First-principles data

crystal	space group	system	observed	functional	remark	result
delafossite InCuO2	-	-0.75% uniaxial strain parallel to [11-20]	-	HISS	-	lowest q = 0 optical phonon frequency ν_opt (minus sign if imaginary) 128.5 cm^-1
SnSi5	I-4m2	-	-	BEEF-vdW	-	lowest q = 0 optical phonon frequency ν_opt (minus sign if imaginary) 89.06 cm^-1
Nb2GaC MAX phase	P63/mmc	-0.75% biaxial strain in the (0001) plane	-	MACE-MPA-0 (machine-learned potential)	-	lowest q = 0 optical phonon frequency ν_opt (minus sign if imaginary) 77.66 cm^-1
InTlCuAgS4	I-4	-	-	DFT-LDA	-	lowest q = 0 optical phonon frequency ν_opt (minus sign if imaginary) 44.23 cm^-1
WMnAl	I4mm	on the lattice of CrMnAl	-	MACE-MPA-0 (machine-learned potential)	-	lowest q = 0 optical phonon frequency ν_opt (minus sign if imaginary) 209.4 cm^-1
InBiSb2S6	Imm2	-	-	DFT (r2SCAN)	-	lowest q = 0 optical phonon frequency ν_opt (minus sign if imaginary) -66.88 cm^-1
GaNiMo	I4mm	same cell size and shape as TaNiGa	-	DFT (PBEsol)	-	lowest q = 0 optical phonon frequency ν_opt (minus sign if imaginary) 143.5 cm^-1
MgSiO3	C2/m	+1.6% isotropic strain within the (001) plane	unstrained MgSiO3 (enstatite, Pbca): thermal conductivity = 4.5 W/(m K) (298 K, average of literature measurements, mostly 20-35 C)	DFT (PBEsol)	-	lowest q = 0 optical phonon frequency ν_opt (minus sign if imaginary) 144.2 cm^-1; mean κ_lat (T = 300 K) 20.56 W/(m·K); average lattice thermal conductivity of the isotopically pure crystal at 300 K 20.88 W/(m·K)
Ni6Ru3WMo2	C2/m	-1.2% isotropic strain within the (001) plane	-	DFT (PBEsol)	-	lowest q = 0 optical phonon frequency ν_opt (minus sign if imaginary) 89.57 cm^-1
Al4P3As	R-3m	-	-	DFT (PBEsol)	-	lowest q = 0 optical phonon frequency ν_opt (minus sign if imaginary) 89.85 cm^-1
orthorhombic Cu2GeSe3	Imm2	-1% isotropic strain within the (001) plane	-	DFT (r2SCAN)	-	lowest q = 0 optical phonon frequency ν_opt (minus sign if imaginary) 52.59 cm^-1
orthorhombic CuSrO2	-	-2% isotropic strain within the (010) plane	-	DFT (r2SCAN)	-	lowest q = 0 optical phonon frequency ν_opt (minus sign if imaginary) 80.87 cm^-1
Sb6GaP3As4	R3m	on the lattice of In6GaP3As4	-	DFT (PBEsol)	-	lowest q = 0 optical phonon frequency ν_opt (minus sign if imaginary) -34.54 cm^-1
PbBi2S4	R-3m	-	-	r2SCAN+rVV10	-	lowest q = 0 optical phonon frequency ν_opt (minus sign if imaginary) 31.04 cm^-1
LuInSe2	R3m	-	-	HISS	-	lowest q = 0 optical phonon frequency ν_opt (minus sign if imaginary) 38.13 cm^-1
MoTaS3Te	P3m1	-	-	r2SCAN+D3(BJ)	-	lowest q = 0 optical phonon frequency ν_opt (minus sign if imaginary) 25.61 cm^-1
Ca4YScSe6	C2/m	-	-	DFT (r2SCAN)	-	lowest q = 0 optical phonon frequency ν_opt (minus sign if imaginary) 103.2 cm^-1
Cs2Sb2STe2Se	P1	same cell size and shape as Rb2Sb2STe2Se	-	DFT (r2SCAN)	-	lowest q = 0 optical phonon frequency ν_opt (minus sign if imaginary) 16.11 cm^-1; average high-frequency dielectric constant 6.248; long-wavelength refractive index n_∞ averaged over polarisation directions 2.500
NiLaO2	P4/mmm	-0.8% isotropic strain within the (001) plane	-	HSEsol	doubtful	lowest q = 0 optical phonon frequency ν_opt (minus sign if imaginary) -192.6 cm^-1
AlTiC2	P4/mmm	-	-	BEEF-vdW	-	lowest q = 0 optical phonon frequency ν_opt (minus sign if imaginary) 212.0 cm^-1
Al4CN2O	I-42m	-	-	DFT (r2SCAN)	-	lowest q = 0 optical phonon frequency ν_opt (minus sign if imaginary) 316.0 cm^-1; mean κ_lat (T = 300 K) 87.94 W/(m·K); κ_ph(300 K) perpendicular to the c axis 88.34 W/(m·K); average lattice thermal conductivity of the isotopically pure crystal at 300 K 88.08 W/(m·K)
B20 AlPt	-	uniaxial [111] strain of +3.6%, laterally clamped	-	DFT (PBEsol)	-	lowest q = 0 optical phonon frequency ν_opt (minus sign if imaginary) 86.56 cm^-1
Al3Rh2Mn	P4/mmm	+1.5% biaxial strain in (001), no Poisson relaxation	-	DFT (r2SCAN)	-	lowest q = 0 optical phonon frequency ν_opt (minus sign if imaginary) 112.0 cm^-1
HfPS	P4/nmm	-	-	SG4	-	lowest q = 0 optical phonon frequency ν_opt (minus sign if imaginary) 76.69 cm^-1